Calculated properties

Within DSH, NaLi2Rh3S6 (R-3, No. 148) (uniaxial strain ∥ [0001]: +0.8%) is found to have a theoretical smallest direct gap of 2.562 eV.

Mg2Zn3Se4Te (R3m) was studied in SOGGA, where its theoretical smallest direct gap equals 0.490 eV.

B5N4P (Imm2, No. 44) was studied in HSE06, where its theoretical smallest direct gap equals 1.228 eV.

Within HSEsol, Ag2HgGeSe3Te (Cm, No. 8) is found to have a theoretical smallest direct gap of 0.269 eV.

wurtz-kesterite Cu2ZnSiS4 (-1.5% (001) biaxial strain) was studied in PBEsol, where its theoretical smallest direct gap equals 1.705 eV. As measured, unstrained Cu2ZnSiS4 (wurtz-stannite, Pmn21) has a smallest direct gap of 3.48 eV (single crystal, E parallel to c, extrapolated to 0 K, piezoreflectance).

ZnSiN2 (I-42d) (at 10 GPa) was studied in evGW0@PBEsol, where its theoretical smallest direct gap equals 4.900 eV.

ordered Ba0.5Sr1.5MgAs2 (Cm, No. 8) (at the lattice parameters of BaSr3Mg2P4) was studied in evGW@r²SCAN, where its theoretical smallest direct gap equals 1.951 eV.

ordered Mg0.5Cd0.5S (R3m, No. 160) (+0.75% (0001) biaxial strain) was studied in r2SCAN, where its theoretical smallest direct gap equals 2.410 eV.